Simulation summary

Crystal; Space group; Functional; Remark; Result
Dy2O2S (dysprosium oxysulfide); P-3m1; DFT (r2SCAN); 4f moments left out; magnetic moment per formula unit 0.00 μB
Y3Rh; Pnma; DFT (r2SCAN); -; net moment per formula unit 0.53 μB
HfVSnS6; Cm; DFT-LDA; another spin order may be lower; magnetic moment 1.00 μB per formula unit
HfTaFe4; P63mc; DFT (PBE); -; magnetic moment 5.74 μB/formula unit
Ba4In2O5Cl4; P4/mmm; DFT (r2SCAN); -; total magnetization per formula unit 0.00 Bohr magnetons
TaCoPd6; P-6m2; DFT (r2SCAN); another spin order may be lower; magnetic moment per formula unit 2.50 μB
Li3CrS4; P-43m; DFT-LDA; another spin order may be lower; magnetic moment 1.00 μB/formula unit
Ba2MnP2O8; C2/m; HISS; another spin order may be lower; net magnetic moment 5.00 μB/formula unit
LiRhCuSb; P4/nmm; DFT (PBEsol); -; total magnetization per formula unit 0.00 Bohr magnetons
AgCo2BO4; I-42m; rVV10; not the ground state; net moment per formula unit 6.0 μB
LuI2Br; C2; r2SCAN+rVV10; -; net magnetic moment 0.00 μB per formula unit
Mn2Ge; I4/mmm; PBEsol+SOC; -; total magnetic moment 3.83 μB per formula unit
VFePt2; P4/mmm; r2SCAN+rVV10; "doubtful; other calculations of this phase find no net moment"; net magnetic moment 0.98 μB per formula unit
LaCdIn; P-62m; DFT (r2SCAN); -; magnetic moment per formula unit 0.00 μB
Sr3NiO4; Pm-3m; TASK; not the ground state; total magnetic moment 2.0 μB/formula unit
Li2TcF6; P-31m; r2SCAN+rVV10; -; total spin moment 0.00 μB per formula unit